Computed values

Crystal  Space group  Case  Method  Remark  Result
Li2CrO4 (lithium chromate)  R-3, #148  n-type carriers  r2SCAN + SOC  The electrons are so heavy that they may hop rather than move in bands, which the calculation assumes  Seebeck coefficient at 300 K (doping 1e+18 per cm³) -810 μV/K; Seebeck coefficient at 300 K (doping 1e+19 per cm³) -612 μV/K; Seebeck coefficient at 300 K (doping 1e+20 per cm³) -413 μV/K; Seebeck coefficient at 300 K (doping 1e+21 per cm³) -217 μV/K
alpha-PbO2-type titanium dioxide  -  n-type carriers  r2SCAN + SOC  -  Seebeck coefficient at 300 K (doping 1e+18 per cm³) -786 μV/K; Seebeck coefficient at 300 K (doping 1e+19 per cm³) -588 μV/K; Seebeck coefficient at 300 K (doping 1e+20 per cm³) -391 μV/K; Seebeck coefficient at 300 K (doping 1e+21 per cm³) -204 μV/K
Bi2Se2S  Immm  holes  HSE06 + SOC  -  Seebeck coefficient at 300 K (doping 1e+18 per cm³) 255 μV/K; Seebeck coefficient at 300 K (doping 1e+19 per cm³) 192 μV/K; Seebeck coefficient at 300 K (doping 1e+20 per cm³) 112 μV/K; Seebeck coefficient at 300 K (doping 1e+21 per cm³) 39 μV/K
TeSe2O6  P21/c, #14  n-type carriers  HSE06 + SOC  -  Seebeck coefficient at 300 K (doping 1e+18 per cm³) -410 μV/K; Seebeck coefficient at 300 K (doping 1e+19 per cm³) -221 μV/K; Seebeck coefficient at 300 K (doping 1e+20 per cm³) -92 μV/K; Seebeck coefficient at 300 K (doping 1e+21 per cm³) -53 μV/K
Cs3TiF7  P4/mbm, #127  p-type transport  r2SCAN + SOC  -  Seebeck coefficient at 300 K (doping 1e+18 per cm³) 801 μV/K; Seebeck coefficient at 300 K (doping 1e+19 per cm³) 603 μV/K; Seebeck coefficient at 300 K (doping 1e+20 per cm³) 404 μV/K; Seebeck coefficient at 300 K (doping 1e+21 per cm³) 202 μV/K
Sr3GaN3  P63/m, #176  n-type carriers  r2SCAN + SOC  The undoped crystal's own electrons and holes change the coefficient by 10 μV/K or more up to 10¹⁸ per cm³ at 900 K, and the second set's often at heavier doping and lower temperature too. Those values hang on the gap, and on giving electrons and holes the same relaxation time. r2SCAN usually makes a gap too narrow. HSE06 gives these bands a gap of 1.43 eV  Seebeck coefficient at 300 K (doping 1e+18 per cm³) -314 μV/K; Seebeck coefficient at 300 K (doping 1e+19 per cm³) -137 μV/K; Seebeck coefficient at 300 K (doping 1e+20 per cm³) -38 μV/K
Nb2MoO8  P1  holes  r2SCAN + SOC  -  Seebeck coefficient at 300 K (doping 1e+18 per cm³) 664 μV/K; Seebeck coefficient at 300 K (doping 1e+19 per cm³) 466 μV/K; Seebeck coefficient at 300 K (doping 1e+20 per cm³) 270 μV/K; Seebeck coefficient at 300 K (doping 1e+21 per cm³) 96 μV/K
LaPtSbO6  P312, #149  p-type transport  r2SCAN + SOC  The holes are so heavy that they may hop rather than move in bands, which the calculation assumes  Seebeck coefficient at 300 K (doping 1e+18 per cm³) 782 μV/K; Seebeck coefficient at 300 K (doping 1e+19 per cm³) 584 μV/K; Seebeck coefficient at 300 K (doping 1e+20 per cm³) 386 μV/K; Seebeck coefficient at 300 K (doping 1e+21 per cm³) 197 μV/K
CaAuScSe3  P21/m, #11  n-type carriers  HSE06 + SOC  -  Seebeck coefficient at 300 K (doping 1e+18 per cm³) -313 μV/K; Seebeck coefficient at 300 K (doping 1e+19 per cm³) -168 μV/K; Seebeck coefficient at 300 K (doping 1e+20 per cm³) -59 μV/K
La3CuSiSe7  P63  electrons  r2SCAN + SOC  -  Seebeck coefficient at 300 K (doping 1e+18 per cm³) -520 μV/K; Seebeck coefficient at 300 K (doping 1e+19 per cm³) -324 μV/K; Seebeck coefficient at 300 K (doping 1e+20 per cm³) -143 μV/K; Seebeck coefficient at 300 K (doping 1e+21 per cm³) -16 μV/K
Ag5BiF8  I-4m2, #119  n-type carriers  HSE06 + SOC  -  Seebeck coefficient at 300 K (doping 1e+18 per cm³) -588 μV/K; Seebeck coefficient at 300 K (doping 1e+19 per cm³) -390 μV/K; Seebeck coefficient at 300 K (doping 1e+20 per cm³) -196 μV/K; Seebeck coefficient at 300 K (doping 1e+21 per cm³) -47 μV/K
SiSeS  C2/m, #12  p-type transport  r2SCAN + SOC  -  Seebeck coefficient at 300 K (doping 1e+18 per cm³) 620 μV/K; Seebeck coefficient at 300 K (doping 1e+19 per cm³) 422 μV/K; Seebeck coefficient at 300 K (doping 1e+20 per cm³) 230 μV/K; Seebeck coefficient at 300 K (doping 1e+21 per cm³) 72 μV/K